Simulation summary

Formula; Space group; Case; Method; Remark; Result
monoclinic Nb2CrMn3Ni6; #12; -; PET-OMat-S (machine-learned potential); -; "G_H 82.45 GPa; Young's modulus (Voigt–Reuss–Hill average) 209.2 GPa; Poisson's ratio ν_H in the Hill approximation 0.269; polycrystalline longitudinal sound velocity 5.557 km/s; transverse sound velocity v_t of the polycrystalline aggregate 3.125 km/s; θ_D from elastic constants 447.6 K"
silicon(100) (Fd-3m) with a lutetium nitride (100) (Fm-3m) overlayer; -; -; r2SCAN+rVV10; -; "work of separation 1.40 J/m2; d_min (film–substrate) 1.83 angstrom; interfacial dipole -1.93 eV"
tetragonal Pd12Ag3Al; #123; -; r2SCAN; -; "R(450 nm) 60 %; R(550 nm) 63 %; R(633 nm) 66 %; R(650 nm) 67 %"
orthorhombic aluminum arsenite (AlAsO3); #62; -; r2SCAN; -; formation energy -2.05 eV/atom
rhombohedral Ba2AcNbO6; #148; -; r2SCAN; -; "effective mass of conduction electrons within the a–b plane 0.97 m0; electron effective mass along c 0.92 m0"
Ge3O4; P42/mbc; at 300 K; r2SCAN; -; "single-grain lattice thermal conductivity κ_l (a axis, 100 nm grain) 3.9 W m-1 K-1; single-grain lattice thermal conductivity κ_l (b axis, 100 nm grain) 3.9 W m-1 K-1; intragrain lattice thermal conductivity along c for a grain size of 100 nm 8.2 W m-1 K-1"
Mg3Sc2UN6; C2/m; -; r2SCAN; -; formation energy -1.57 eV/atom
orthorhombic Rb2PbO3; #62; oxygen vacancy, site 8d at 0.01 0.12 0.73; r2SCAN with HSE06 band edges; further charges may be stable; "(+2/+1) thermodynamic transition level above the valence band edge 1.32 eV; (+2/+1) thermodynamic transition level below the conduction band edge 1.41 eV; (+1/0) thermodynamic transition level above the valence band edge 1.59 eV; (+1/0) thermodynamic transition level below the conduction band edge 1.15 eV"
tetragonal Mg14CrVO16; #123; -; r2SCAN+U; -; formation energy -2.88 eV/atom
monoclinic TlAlGeS3; #11; cerium at the germanium position; r2SCAN with HSE06 band edges; further charges may be stable; "zero-phonon line for electron capture in charge state +1 0.73 eV; classical electron capture barrier ΔE_b (initial charge +1) 0.00 eV"
tetragonal B4P2BiSb; #115; -; PBEsol; doubtful: the gap is so narrow that the bands may be crossed or inverted; calculated energy gap 0.07 eV
orthorhombic Sr2MgCrN4; #59; electron carriers; HSE06 with spin–orbit coupling; -; "S at carrier concentration 1e+18 cm⁻³ and T = 900 K -690 uV/K; S at carrier concentration 1e+19 cm⁻³ and T = 900 K -492 uV/K; S at carrier concentration 1e+20 cm⁻³ and T = 900 K -295 uV/K; S at carrier concentration 1e+21 cm⁻³ and T = 900 K -113 uV/K"
tetragonal Cd4BeS5; #82; beryllium vacancy; r2SCAN with HSE06 band edges; further charges may be stable; "zero-phonon line for electron capture in charge state -1 1.32 eV; E_rel (e⁻ capture at q = -1) 0.50 eV; average phonon energy for electron capture in charge state -1 18 meV; lower limit of the Huang-Rhys parameter for electron capture at q = -1 27.5; classical electron capture barrier ΔE_b (initial charge -1) 0.34 eV; PL band maximum ħω_max for radiative capture of a CBM electron in charge state -1 0.82 eV"
monoclinic BaIr2Sb2; #11; -; r2SCAN; -; "average net Bader charge per Ba atom 1.28 e; average net Bader charge per Ir atom -0.99 e; average net Bader charge per Sb atom 0.34 e"
orthorhombic SbO2At; #63; -; PBEsol; doubtful: it includes the strain energy of another functional's geometry; formation energy -0.66 eV/atom
triclinic C8H11Cl3CuN4O3; #2; -; r2SCAN+rVV10; -; "average net Bader charge per Cu atom 1.03 e; average net Bader charge per C atom 0.77 e; average net Bader charge per O atom -1.24 e; average net Bader charge per N atom -1.31 e; average net Bader charge per H atom 0.34 e; average net Bader charge per Cl atom -0.65 e"